First-principles data

| compound | symmetry | case | functional | result |
|---|---|---|---|---|
| InPdTi | - | slab model of the (101̄0) surface, approx. thickness 8 Å, Mg instead of the outermost In | PBEsol+DMFT | largest paramagnetic-state d-shell local moment at long times 0.471 μB; maximum equal-time d-shell moment 1.760 μB; quasiparticle mass renormalisation 1.331 |
| Sn₄Au₂PdCo | C2/m, #12 | - | PBEsol+DMFT | largest paramagnetic-state d-shell local moment at long times 0.254 μB; maximum equal-time d-shell moment 1.384 μB; quasiparticle mass renormalisation 1.206 |
| NbTa3CN3 | P3m1 | - | PBEsol+DMFT | largest paramagnetic-state d-shell local moment at long times 0.055 μB; maximum equal-time d-shell moment 1.621 μB; quasiparticle mass renormalisation 1.028 |
| CrO2 | R3m | - | PBEsol+DMFT | largest paramagnetic-state d-shell local moment at long times 0.000 μB; maximum equal-time d-shell moment 1.758 μB |
| manganese aluminum | P4/mmm, #123 | (1 0 1) surface, 8.5 Å thick layer | PBEsol+DMFT | largest paramagnetic-state d-shell local moment at long times 2.826 μB; maximum equal-time d-shell moment 3.154 μB |
| ZnCuO₂ | P3m1, #156 | - | PBEsol+DMFT | largest paramagnetic-state d-shell local moment at long times 0.949 μB; maximum equal-time d-shell moment 0.978 μB |
| Ag₃Au₂Ni₄ | C2/m, #12 | - | PBEsol+DMFT | largest paramagnetic-state d-shell local moment at long times 0.475 μB; maximum equal-time d-shell moment 1.009 μB; quasiparticle mass renormalisation 2.986 |
| RuZr₅ | C2/m, #12 | - | PBEsol+DMFT | largest paramagnetic-state d-shell local moment at long times 0.063 μB; maximum equal-time d-shell moment 1.484 μB; quasiparticle mass renormalisation 1.015 |
| TiSiC₂ | R3m, #160 | - | PBEsol+DMFT | largest paramagnetic-state d-shell local moment at long times 0.027 μB; maximum equal-time d-shell moment 1.463 μB |
| WTi | P4/mmm, #123 | - | PBEsol+DMFT | largest paramagnetic-state d-shell local moment at long times 0.177 μB; maximum equal-time d-shell moment 1.600 μB; quasiparticle mass renormalisation 1.079 |
| MnTi₂Ba₃O₉ | P3̄m1, #164 | - | PBEsol+DMFT | largest paramagnetic-state d-shell local moment at long times 2.966 μB; maximum equal-time d-shell moment 3.173 μB |
| ordered ScZr₀.₅Ti₀.₅Cu₄ | I4/mmm, #139 | - | PBEsol+DMFT | largest paramagnetic-state d-shell local moment at long times 0.564 μB; maximum equal-time d-shell moment 1.712 μB; quasiparticle mass renormalisation 1.349 |
| Al₃RuTa₂ | R3̄m, #166 | - | PBEsol+DMFT | largest paramagnetic-state d-shell local moment at long times 0.105 μB; maximum equal-time d-shell moment 1.442 μB; quasiparticle mass renormalisation 1.045 |
| MnFe6Ga | P-6m2 | - | PBEsol+DMFT | largest paramagnetic-state d-shell local moment at long times 0.917 μB; maximum equal-time d-shell moment 2.336 μB |
| Ga₃Cr₄Hf | P4/mmm, #123 | - | PBEsol+DMFT | largest paramagnetic-state d-shell local moment at long times 2.901 μB; maximum equal-time d-shell moment 3.318 μB |
| TaTi₃N | Pm3̄m, #221 | - | PBEsol+DMFT | largest paramagnetic-state d-shell local moment at long times 0.071 μB; maximum equal-time d-shell moment 1.563 μB; quasiparticle mass renormalisation 1.127 |